formula & method & W$_{sep}$ [J/m2] & minimum distance across the interface d$_{min}$ [Å] & dipole potential step across the interface [eV] \\
\hline
Mg$_3$Nb$_6$O$_{11}$(0001) grown on RbMnF$_3$(111) & r2SCAN+rVV10 & 1.38 & 1.94 & 1.60 \\